Calculated properties

compound & space group & system & method & result \\
\hline
Sr$_{2}$GeAsN & P2$_{1}$/m & at a temperature of 600 K & r²SCAN & cubic force at classical thermal amplitudes (% of harmonic) 25; percent of heat-carrying phonon scattering due to four-phonon processes 18; tunnelling contribution as a percentage of thermal conductivity 17 \\
Ni$_{5}$In & P6/mmm & (11$\bar{2}$1) surface plane & r²SCAN & workfunction 4.60 eV \\
NiPdAs6 & C2/m & - & r²SCAN & main component V$_{zz}$ of the EFG tensor at Ni -1.21 ×10²¹ V/m²; quadrupole asymmetry parameter for nickel 0.69; absolute value of the nuclear quadrupole coupling constant of nickel 4.74 MHz; highest pure quadrupole resonance frequency of nickel 2.55 MHz \\
AcCoAsO6 & C2 & - & r²SCAN+U & shortest As–O bond length 1.82 Å; shortest Co–O bond length 1.84 Å; shortest Ac–O bond length 2.51 Å \\
Sr3Fe2TeO9 & P-3m1 & - & r²SCAN+U & cell volume per atom 12.4 Å³ per atom \\
Li$_{4}$RaBi$_{2}$ & R$\bar{3}$m & - & r²SCAN shifted to the HSE06 gap with spin–orbit coupling & n(E ⊥ c) at 589 nm 3.70; real part of the refractive index for E ∥ c at 589 nm 3.41 \\
12H-Na$_{2}$Ba$_{6}$Ru$_{2}$V$_{2}$O$_{17}$ & - & - & r²SCAN & Ba 5p electron count per atom (filled states) 5.9; Ba 5p-band center vs. VBM (occupied states) -11.52 eV; Ru 4d electron count per atom (filled states) 5.6; Ru 4d-band center vs. VBM (occupied states) -4.11 eV; V 3d electron count per atom (filled states) 3.0; V 3d-band center vs. VBM (occupied states) -4.15 eV \\
Ta$_{10}$PdPt & C2/m & - & HSE06 & calculated energy gap 0.00 eV \\